First-principles data

[the study of a defect (r2SCAN, against HSE06's band edges)] LaBiO3 (R3c), interstitial Cu: defect formation energy E_f (E_F at midgap, most favorable chemical potentials) = 1.87 eV, interstitial formation energy at mid-gap (elemental reference) = 1.87 eV
[the study of a defect (r2SCAN, against HSE06's band edges)] Si2BAs (#122), N interstitial: defect formation energy E_f (E_F at midgap, most favorable chemical potentials) = 3.87 eV, interstitial formation energy at mid-gap (elemental reference) = 1.32 eV
[the study of a defect (r2SCAN, against HSE06's band edges, with one trapped carrier's self-interaction removed)] SnGe2O6 (#15), Ga interstitial: defect formation energy E_f (E_F at midgap, most favorable chemical potentials) = -1.18 eV, interstitial formation energy at mid-gap (elemental reference) = -2.31 eV
[the study of a defect (r2SCAN+rVV10, against HSE06's band edges)] La2HfSe5 (#62), La-site Ca: defect formation energy E_f (E_F at midgap, most favorable chemical potentials) = 0.08 eV
[the study of a defect (r2SCAN, against HSE06's band edges)] B4C (Cm), Ni on B's site: defect formation energy E_f (E_F at midgap, most favorable chemical potentials) = 2.22 eV